At the rVV10 level, trigonal PbTiS$_{2}$Se$_{2}$ [P3m1] shows a formation energy from the elements of -0.6 eV/atom.

At the BEEF-vdW level, α-MnMoO$_{4}$ shows a formation energy from the elements of -1.9 eV/atom. Experiment gives MnMoO4 (C2/m) a formation enthalpy of -284.8 kcal/mol, or -2.058 eV/atom (298 K, solution calorimetry).

According to r2SCAN+rVV10, C12H12BIN8Pb [P-1] has a formation energy from the elements of -0.1 eV/atom.

At the PBEsol level, cubic PtSi$_{2}$ [Fm-3m] shows a formation energy from the elements of -0.5 eV/atom.

According to LDA, trigonal B$_{4}$NP$_{3}$ [P3m1] has a formation energy from the elements of -0.3 eV/atom.

At the AM05 level, cubic ScMnPt$_{4}$ [F-43m] (remark: doubtful: it includes the strain energy of another functional's geometry) shows a formation energy from the elements of -0.5 eV/atom.

At the r2SCAN+rVV10 level, triclinic TeSe$_{3}$O [P1] shows a formation energy from the elements of -0.2 eV/atom.

According to r2SCAN, orthorhombic Ta$_{3}$W$_{5}$ [Cmmm] has a formation energy from the elements of -0.1 eV/atom.